| Crystal | Space group | Case | Method | Result |
|---|---|---|---|---|
| Pb3EuI8 | R-3m | 151Eu Mössbauer spectrum | r2SCAN+rVV10 | isomer shift against EuF3 (Eu) -13.1 mm/s; quadrupole coupling (Eu) 0.62 mm/s; field gradient Vzz (Eu) 0.49 ×10²¹ V/m²; field gradient's asymmetry (Eu) 0.00 |
| EuY3P4O16 | No. 8 | Eu-151 Mossbauer data | r2SCAN meta-GGA | isomer shift against EuF3 (Eu) 2.0 mm/s |